{"formula": "beta-ZrSi", "sg": "Cmcm", "xc": "r2SCAN, harmonic", "upper bound over lower bound of the lowest forbidden phonon frequency range (DFT-r2SCAN, 1 if there is none)": 1.32, "zero-point energy (r2SCAN) [meV atom⁻¹]": 47.1, "phonon entropy at 298 K calculated with r2SCAN [J/(mol K)]": 47.2}